Simulation summary

rutile-type SiO$_{2}$, P substituting for Si, 1/8 substitution
functional: PBEsol+SOC
remark: doubtful
M$_{tot}$ per cell: 0.500 μ_B
largest single-site spin moment (m$_{max}$): 0.176 μ_B
largest magnitude of the atomic orbital moment μ$_{L}$: 0.000 μ_B

YSc$_{6}$InN$_{8}$ (C2/m, no. 12), C substituting for N (next to 4 Sc and 2 Y), 1/16 substitution
functional: OFR2
remark: doubtful: the moment doesn't fit the electron count, so bands are partly filled on this k-mesh
M$_{tot}$ per cell: 0.722 μ_B
largest single-site spin moment (m$_{max}$): 0.259 μ_B

MnHfAs$_{2}$ (P-3m1, no. 164), Si substituting for As (next to 3 Hf and 3 Mn), 1/16 substitution
functional: DFT-r2SCAN
remark: doubtful
M$_{tot}$ per cell: 32.94 μ_B